DFT results

Formula & Case & Theory & Remark & Standard deviation of the (+3/+2) trap level above EV among sites [eV] & Standard deviation of the (+2/+1) trap level above EV among sites [eV] & Standard deviation of the (+1/0) trap level above EV among sites [eV] \\
\hline
a-O-Al-Hf (25 at.% Al and 12.5 at.% Hf, balance O) & interstitial cobalt & hybrid DFT (HSE06) & this method failed its lab check; a learned potential made the glass & 0.33 & 0.41 & 0.49 \\